Computed values

N12 gives the (110) surface of MnPd4 (I4/m) (8.6 Å film) (remark: not the ground state; doubtful: it includes the strain energy of another functional's geometry) a γ_surf of 1.85 J/m².
r2SCAN+D3(BJ) predicts that tetragonal SnCa4As (P4/mmm) has a ΔH_f of -0.93 eV/atom.
r2SCAN+SOC predicts that holes in monoclinic Pt2NiSe6 (C2/m) (remark: The undoped crystal's own electrons and holes change the coefficient by 10 μV/K or more up to 10²⁰ per cm³ at 300 K, up to 10²⁰ at 600 K and up to 10²¹ at 900 K, and the second set's often at heavier doping and lower temperature too. Those values, of which some even have their sign reversed, hang on the overlap, and on giving electrons and holes the same relaxation time. r2SCAN can close a real gap. HSE06 gives these bands a gap of 0.11 eV) has a Seebeck coefficient α for a doping density of 1e+18/cm³ at 600 K of -72 μV K⁻¹, a Seebeck coefficient α for a doping density of 1e+19/cm³ at 600 K of -70 μV K⁻¹, a Seebeck coefficient α for a doping density of 1e+20/cm³ at 600 K of -51 μV K⁻¹ and a Seebeck coefficient α for a doping density of 1e+21/cm³ at 600 K of 50 μV K⁻¹.
HSE06+SOC gives holes in rhombohedral WYN3 (R3c) a Seebeck coefficient α for a doping density of 1e+18/cm³ at 900 K of 828 μV K⁻¹, a Seebeck coefficient α for a doping density of 1e+19/cm³ at 900 K of 629 μV K⁻¹, a Seebeck coefficient α for a doping density of 1e+20/cm³ at 900 K of 431 μV K⁻¹ and a Seebeck coefficient α for a doping density of 1e+21/cm³ at 900 K of 236 μV K⁻¹.